DFT results

When cubic lanthanum stannate (La$_{2}$Sn$_{2}$O$_{7}$) (space group Fd$\bar{3}$m) is calculated with HSE06, on the structure from r2SCAN, of the electrons alone, at long wavelengths, the n$_{HSE06}$ is 1.995 and the Δn (HSE06) is 0.000.
We ran HSE06, on the structure from r2SCANh, of the electrons alone, at long wavelengths on Ca3Sn2O7 (space group Cmc21) and found that its n$_{HSE06}$ is 1.884 and its Δn (HSE06) is 0.014.